First-principles data

Fe5O8 (C2/m) by GW (G0W0@r2SCAN) => absolute energy difference between the majority- and minority-spin VBMs 0.28 eV, absolute energy difference between the majority- and minority-spin CBMs 0.32 eV, quasiparticle weight at the valence band maximum 0.71, quasiparticle residue at the bottom of the conduction band 0.68